We ran r2SCAN on Sc4AlGe7 (I-4m2) and found that its ΔE_hull is 45 meV atom⁻¹, its energy of cohesion is 4.47 eV/atom, its density of states at the Fermi energy is 0.41 per eV per atom, its bare Sommerfeld coefficient is 11.6 mJ/(mol K²) and its ρ is 5.40 g/cm^3. We ran r2SCAN on monoclinic Pd-Cu-Zn compound PdCu3Zn6 (P2_1/m) and found that its ΔE_hull is 31 meV atom⁻¹, its energy of cohesion is 2.65 eV/atom, its density of states at the Fermi energy is 0.25 per eV per atom, its bare Sommerfeld coefficient is 5.9 mJ/(mol K²) and its ρ is 8.77 g/cm^3. When tetragonal Zr-Co-In compound Zr2Co2In (P4/mbm) is calculated with r²SCAN, harmonic, at constant volume, the r²SCAN-calculated harmonic lattice heat capacity C_v at 298 K is 118.5 J/(mol K). When the (100) surface of CrSnO4 (I-4m2) (7.6 Å film) is calculated with PBEsol+DMFT, the electronic specific heat coefficient C_el/T is 76.62 mJ/(mol K²). When rhombohedral Y-Ti-Sn compound YTi6Sn4 (R-3m) is calculated with r2SCAN, the ΔE_hull is 0.0 meV atom⁻¹, the energy of cohesion is 4.61 eV/atom, the density of states at the Fermi energy is 0.63 per eV per atom, the bare Sommerfeld coefficient is 16.4 mJ/(mol K²), the ρ is 6.34 g/cm^3 and the ΔE_f with SOC is -0.499 eV/atom. When Cu3Au-type Pd3Mn is calculated with r²SCAN, harmonic, at constant volume, the r²SCAN-calculated harmonic lattice heat capacity C_v at 298 K is 95.2 J/(mol K). When hexagonal Y-In-Al compound Y6In2Al (P-62m) is calculated with r2SCAN, the ΔE_hull is 8 meV atom⁻¹, the energy of cohesion is 4.12 eV/atom, the density of states at the Fermi energy is 0.65 per eV per atom, the bare Sommerfeld coefficient is 13.86 mJ/(mol K²) and the ρ is 5.03 g/cm^3. When amorphous Fe67B19Nb7Ti7 is calculated with r2SCAN (remark: a learned potential made the glass), the vibrational contribution to the entropy at 300 K is 3.08 k_B per atom and the zero-point vibrational energy is 47.5 meV atom⁻¹. We ran r2SCAN on tetragonal Y-In-Al compound Y4InAl3 (P4/mmm) and found that its ΔE_hull is 57 meV atom⁻¹, its energy of cohesion is 4.18 eV/atom, its density of states at the Fermi energy is 0.33 per eV per atom, its bare Sommerfeld coefficient is 6.24 mJ/(mol K²) and its ρ is 4.74 g/cm^3. When MnCo2Ga4 (P4/mmm) is calculated with PBEsol+DMFT, the electronic specific heat coefficient C_el/T is 38.115 mJ/(mol K²). When BiNi2Se2 (P63/mmc) is calculated with r²SCAN+rVV10, the ΔE_hull is 111 meV atom⁻¹, the energy of cohesion is 3.75 eV/atom, the density of states at the Fermi energy is 0.47 per eV per atom, the bare Sommerfeld coefficient is 5.50 mJ/(mol K²), the ρ is 8.44 g/cm^3 and the ΔE_f with SOC is -0.174 eV/atom. We ran PBEsol+DMFT on orthorhombic Ag-Co compound Ag4Co (Ibam) (uniaxially strained by +0.75% along [100]) and found that its electronic specific heat coefficient C_el/T is 100.20 mJ/(mol K²). When rhombohedral lanthanum nickel boride La3Ni7B2 (R-3m) is calculated with r2SCAN, the ΔE_hull is 43 meV atom⁻¹, the energy of cohesion is 5.09 eV/atom, the density of states at the Fermi energy is 0.69 per eV per atom, the bare Sommerfeld coefficient is 19.4 mJ/(mol K²) and the ρ is 8.31 g/cm^3. We ran r2SCAN on rhombohedral Ba-Cu-In compound BaCu2In (R-3m) and found that its ΔE_hull is 86 meV atom⁻¹, its energy of cohesion is 3.26 eV/atom, its density of states at the Fermi energy is 0.53 per eV per atom, its bare Sommerfeld coefficient is 4.96 mJ/(mol K²) and its ρ is 6.26 g/cm^3. We ran r2SCAN on the CoSn3 crystal and found that its volumetric change from elements to compound is -11.6 %, its formation enthalpy ΔH_f is -1.168 kJ/mol, its signed distance to the convex hull of competing phases (negative if stable) is 1.16 kJ/mol, its E-modulus is 124 GPa, its bulk modulus B is 78 GPa and its shear modulus G is 50 GPa. When tetragonal Mn2GeSe4 (I-42m) is calculated with r²SCAN+rVV10, the vibrational contribution to the entropy at 50 K is 42.0 J/(mol K), the vibrational contribution to the entropy at 100 K is 102.9 J/(mol K), the vibrational contribution to the entropy at 200 K is 197.4 J/(mol K), the vibrational contribution to the entropy at 298 K is 261.1 J/(mol K), the vibrational contribution to the entropy at 600 K is 379.4 J/(mol K) and the vibrational contribution to the entropy at 1000 K is 467.6 J/(mol K). When orthorhombic Ta-W-Ru compound Ta3W4Ru (Pmm2) is calculated with PBEsol+DMFT, the electronic specific heat coefficient C_el/T is 14.224 mJ/(mol K²). When TiSe (Pnma) is calculated with PBEsol+DMFT, the electronic specific heat coefficient C_el/T is 3.206 mJ/(mol K²). When cubic Ta-Ni-Ru compound Ta6NiRu (Pm-3) is calculated with r2SCAN, the ΔE_hull is 72 meV atom⁻¹, the energy of cohesion is 7.52 eV/atom, the density of states at the Fermi energy is 0.63 per eV per atom, the bare Sommerfeld coefficient is 11.92 mJ/(mol K²), the ρ is 15.57 g/cm^3 and the ΔE_f with SOC is -0.188 eV/atom. We ran r2SCAN on Sr2NiIr3Ga4 (P-4m2) and found that its ΔE_hull is 39 meV atom⁻¹, its energy of cohesion is 4.67 eV/atom, its density of states at the Fermi energy is 0.38 per eV per atom, its bare Sommerfeld coefficient is 9.0 mJ/(mol K²), its ρ is 9.68 g/cm^3 and its ΔE_f with SOC is -0.558 eV/atom. When orthorhombic Hf3SiO8 (Immm) is calculated with PBEsol, the mean coefficient of linear thermal expansion at T = 300 K is 4.264 ×10⁻⁶ K⁻¹, the heat-capacity-weighted average of the mode Grüneisen parameters at 300 K is 1.075, the C_p(300 K) is 221.3 J/(mol K) and the absolute entropy at 298.15 K is 214.8 J/(mol K). We ran r2SCAN on tetragonal Sc-Rh-Ga compound Sc2RhGa2 (P4/mbm) and found that its ΔE_hull is 82 meV atom⁻¹, its energy of cohesion is 4.62 eV/atom, its density of states at the Fermi energy is 0.48 per eV per atom, its bare Sommerfeld coefficient is 5.60 mJ/(mol K²) and its ρ is 6.28 g/cm^3. When triclinic C20H28AuS6 (P-1) is calculated with r²SCAN+rVV10, the ΔE_hull is 91 meV atom⁻¹, the energy of cohesion is 4.47 eV/atom, the density of states at the Fermi energy is 0.06 per eV per atom, the bare Sommerfeld coefficient is 8.2 mJ/(mol K²), the ρ is 1.99 g/cm^3 and the ΔE_f with SOC is -0.078 eV/atom. When the (11-20) facet of hexagonal Co-Pt-Ni compound Co4PtNi (P6/mmm) (slab thickness = 8.0 Å) is calculated with PBEsol+DMFT, the electronic specific heat coefficient C_el/T is 215.16 mJ/(mol K²).